compound	space group	theory	remark	result
PtAuAg2	#166	EAM (force field)	-	volume of the unit cell (hexagonal axes) 192.8 Å³; number of formula units Z 3; volume per atom 16.07 Å³
BeGa2O4	#11	DFT-r2SCAN	-	volume of the unit cell 157.2 Å³; number of atoms in the cell 14
TiCr2	Fd-3m	DFT (LDA)	-	volume of the unit cell (Z = 8) 302.4 Å³
NiCuAl	#216	DFT (LDA)	-	volume of the unit cell 160.5 Å³; number of atoms in the cell 12; volume per atom 13.38 Å³
RaPb2	#164	DFT-r2SCAN	-	volume of the unit cell (Z = 1) 121.4 Å³; volume per atom 40.45 Å³
HfFe4Ag	#216	DFT-PBEsol	-	volume of the unit cell 312.4 Å³; number of formula units Z 4; volume per atom 13.02 Å³
Ba2HFBr2	P-4m2	PET-MAD-S 1.6 (machine-learned potential)	-	volume of the unit cell 152.5 Å³; number of atoms in the cell 6; volume per atom 25.41 Å³
TiVO3	#221	DFT-PBEsol	not the ground state	volume of the unit cell 50.68 Å³; number of atoms in the cell 5
wurtzite-derived magnesium germanium nitride	-	vdW-DF-cx	-	volume of the unit cell 195.1 Å³; number of atoms in the cell 16; volume per atom 12.19 Å³
RePt2	#71	DFT-r2SCAN	-	volume of the unit cell (Z = 2) 89.10 Å³
chalcopyrite AISe	-	SOGGA	-	volume of the unit cell 431.7 Å³; number of atoms in the cell 16
Ga2In2As2PSb	#3	DFT-r2SCAN	-	volume of the unit cell (8 atoms) 210.9 Å³